Calculated properties

## BaRhZnIn2 (space group P4/mmm)
r2SCAN results
unit cell volume: 131.0 Å³
number of atoms in the cell: 5
volume per atom: 26.20 Å³